DFT results

Pt<sub>2</sub>Te(0001) (P6<sub>3</sub>/mmc, #194), film thickness 4.3 Å
functional: rVV10
computed bandgap energy: 0.00 eV

ZnLa<sub>2</sub>BaTe<sub>5</sub>(112) (I4/mcm, #140)
functional: r²SCAN
remark: perhaps lowered by a distortion
E<sub>surf</sub>: 0.54 J/m^2

Li3Ta3OS2F12 (Cmcm)
functional: r²SCANh
total (electronic + ionic) dielectric constant: 5.5

GdLa<sub>2</sub>B<sub>10</sub>O<sub>19</sub> (C2, #5)
functional: HSE06
computed bandgap energy: 2.73 eV

Cu<sub>6</sub>Sr<sub>2</sub>Ge<sub>2</sub>P<sub>3</sub> (I4/mmm, #139)
functional: r²SCAN
interband ε<sub>2</sub> averaged over 800–2500 nm: 20

C<sub>8</sub>H<sub>6</sub>ClNO (P2<sub>1</sub>/c, #14)
functional: r²SCAN+rVV10
m<sub>e</sub>*: 2.90 m₀

non-crystalline B-C-N-H (31 at.% C, 20 at.% N and 11 at.% H, balance B, 3.148 g/cm3)
functional: r²SCAN+rVV10
remark: a learned potential made the glass; the glass is under strong stress
high-frequency dielectric constant ε<sub>∞</sub>: 8.08
static dielectric constant κ: 12.4

Rb2TbScTe4 (P2/m), Te vacancy, site 2n at 0.28 0.5 0.31, in the growth that favours it most
functional: r²SCAN+rVV10 with HSE06 band edges
remark: further charges may be stable
formation energy for E<sub>F</sub> in the middle of the band gap: 0.68 eV